Computed values

## SrCaAu2As2 (Pmma, no. 51)
DFT (r2SCAN) results
bulk modulus: 66 GPa

## AgPd2AuF8 (P-1, no. 2)
r2SCAN+rVV10 results
bulk modulus: 58 GPa